DFT results

| crystal | space group | functional | result |
|---|---|---|---|
| In3GaAl2As2Sb4 | C2 | DFT-r2SCAN | cell volume V (Z = 2) 575.6 Å³ |
| CsLiHgBr4 | P2_1/m | r2SCAN+rVV10 | cell volume V (14 atoms) 447.9 Å³ |